Calculated properties

Q: What does DFT-r2SCAN give for Ni3CuSn3 (Cm)?
A: The volume of the unit cell (Z = 2) is 228.2 Å³.

Q: What does DFT (LDA) give for Cd2SeTe (P3m1)?
A: The volume of the unit cell is 244.0 Å³ and the number of formula units Z is 2.

Task: estimate the r²SCAN-L result for Ti3Mo2 (R-3m).
Answer: volume of the unit cell (hexagonal axes, Z = 3) 244.4 Å³

Task: estimate the DFT-r2SCAN result for B2AlAsSb2 (P3m1).
Answer: volume of the unit cell 118.9 Å³ and number of atoms in the cell 6

Task: estimate the PET-OMAD-S (machine-learned potential) result for hcp ruthenium (P63/mmc).
Answer: volume of the unit cell (2 atoms) 26.62 Å³

Q: What does r²SCANh give for Pb7O4(BO3)Br3 (C2/c)?
A: The volume of the unit cell (144 atoms) is 3128 Å³.

Task: estimate the PBE+D3(BJ) result for ordered InSe0.5S0.5 (R3m).
Answer: volume of the unit cell (hexagonal axes) 330.0 Å³ and number of atoms in the cell 12

Task: estimate the DFT-r2SCAN result for LaSc2Ga2 (I4/mmm).
Answer: volume of the unit cell 242.1 Å³ and number of formula units Z 2

Task: estimate the r²SCAN+U result for NiPu2O8 (C2/m).
Answer: volume of the unit cell 273.5 Å³ and number of formula units Z 2

Q: What does MACE-MPA-0 (machine-learned potential) give for HfSnS4 (Imma)?
A: The volume of the unit cell is 574.5 Å³ and the number of formula units Z is 4.

Task: estimate the DFT-PBEsol result for LuLaO2 (R-3m).
Answer: volume of the unit cell (hexagonal axes, Z = 3) 174.3 Å³

Task: estimate the DFT-r2SCAN result for RuIr (P4/mmm).
Answer: volume of the unit cell 27.69 Å³ and number of formula units Z 1

Task: estimate the DFT-PBE result for TiNb2Mo5 (Cm).
Answer: volume of the unit cell (16 atoms) 260.9 Å³

Task: estimate the DFT-HSE06 result for Ag2CdHfSe2Te2 (Fmm2).
Answer: volume of the unit cell (Z = 4) 993.2 Å³

Task: estimate the DFT (LDA) result for CaC2-type lanthanum dicarbide.
Answer: volume of the unit cell 96.74 Å³ and number of atoms in the cell 6

Task: estimate the DFT-r2SCAN result for AlBN2 (P3m1).
Answer: volume of the unit cell (4 atoms) 32.87 Å³ and volume per atom 8.217 Å³